Computed values

DFT (r2SCAN) predicts that Na8O3(O2) (space group No. 65) has a conventional cell volume of 359.1 Å³, a number of atoms in the cell of 26 and a volume per atom of 13.81 Å³. WC predicts that ZnMg3S4 (space group No. 215) has a unit cell volume (8 atoms) of 202.5 Å³. revTPSS gives Pd3Pb (space group Pm-3m) a volume of the conventional unit cell (Z = 1) of 65.76 Å³. DFT (LDA) predicts that GeSiO4 (space group No. 4) has a volume of the unit cell of 165.8 Å³ and a number of formula units Z of 2.